- Ge<sub>3</sub>Si (Pmc2<sub>1</sub>, #26): HSE06 hybrid DFT cell volume 176.6 Å³, number of formula units Z 2, volume per atom 22.08 Å³
- Cs<sub>2</sub>Se (P6<sub>3</sub>/mmc, #194): PBEsol+D3(BJ) cell volume 219.5 Å³, number of atoms in the cell 6, volume per atom 36.58 Å³
- CdBiO<sub>2</sub>I (I4mm, #107): DFT (PBEsol) cell volume 201.7 Å³, number of atoms in the cell 10
- ZrNiAuAl (P-3m1, #164): SevenNet-0 (machine-learned potential) cell volume (8 atoms) 135.7 Å³, volume per atom 16.96 Å³
- Li<sub>3</sub>AuH (Pm-3m, #221): r2SCAN meta-GGA cell volume 61.10 Å³, number of formula units Z 1
- Sc<sub>3</sub>AsSe (P2<sub>1</sub>/m, #11): PET-MAD-S 1.6 (machine-learned potential) cell volume (Z = 2) 217.9 Å³
- Al6NP4As (P3m1): GFN1-xTB (tight binding) cell volume (12 atoms) 240.2 Å³
- rocksalt GeSe (Fm-3m, #225): SevenNet-0 (machine-learned potential) cell volume 185.3 Å³, number of formula units Z 4